First-principles data

Calculations on AsClF6 [P1] with PBEsol, on the structure from r2SCAN+D4, of the electrons alone yield a refractive index calculated with the PBEsol functional of 1.442 and a PBEsol birefringence of 0.144.